Computed values

Task: estimate the SevenNet-l3i5 (machine-learned potential) result for Ti3Ir2ZnGaAl2 in Amm2.
Answer: incompressibility 142 GPa

Q: What does r2SCAN+rVV10 give for Sr3TeS2 in P-3m1?
A: The incompressibility is 47 GPa.

Task: estimate the r2SCAN result for BaSrCaSeO6 in F-43m.
Answer: incompressibility 127 GPa

Q: What does r2SCAN give for Ni2AuSn4 in R-3m?
A: The incompressibility is 101 GPa.

Task: estimate the PBEsol result for NaLi2P in R3m.
Answer: incompressibility 26 GPa

Q: What does r2SCAN+rVV10 give for Ti4CoSb2 in I4/mcm?
A: The incompressibility is 99 GPa.

Q: What does PBEsol give for Zn5CdS4Te2 in Cm?
A: The incompressibility is 64 GPa.

Q: What does r2SCAN give for MgTi2O5 in Cmcm?
A: The incompressibility is 102 GPa.
Experiment gives MgTi2O5 (Cmcm) a bulk modulus of 165 GPa (karrooite, pseudobrookite type, ordered cations, isothermal, K' fixed at 4, high-pressure X-ray diffraction).

Q: What does r2SCAN give for La3Sc2S7 in Cm?
A: The incompressibility is 78 GPa.

Task: estimate the r2SCAN result for Ca2BiIrO6 in R-3.
Answer: incompressibility 128 GPa

Q: What does r2SCAN+rVV10 give for PtAsSe4 in C2/m?
A: The incompressibility is 35 GPa.

Q: What does r2SCAN give for LaPt3AuB in P6/mmm?
A: The incompressibility is 170 GPa.